Simulation summary

ferroelectric orthorhombic ZrO2 was studied in r2SCAN, where its largest thickness-shear coupling k² equals 2.5 %, its maximum clamped-film piezoelectric constant e31,f equals 1.54 C/m2 and its energy harvesting figure of merit in the optimum orientation equals 9.5 GPa. Within r2SCAN, tetragonal Hg1 Li1 O4 P1 (P-421m) is found to have a largest thickness-shear coupling k² of 1.5 %, a maximum clamped-film piezoelectric constant e31,f of 0.19 C/m2 and an energy harvesting figure of merit in the optimum orientation of 0.51 GPa. tetragonal Mo1 O6 Sc1 Sn1 (P42nm) was studied in PBEsol+U, where its largest thickness-shear coupling k² equals 0.2 %, its maximum clamped-film piezoelectric constant e31,f equals 0.41 C/m2 and its energy harvesting figure of merit in the optimum orientation equals 0.6 GPa. orthorhombic Ca5 F22 Zr3 (P21212) was studied in r2SCAN, where its largest thickness-shear coupling k² equals 0.1 %, its maximum clamped-film piezoelectric constant e31,f equals 0.12 C/m2 and its energy harvesting figure of merit in the optimum orientation equals 0.16 GPa.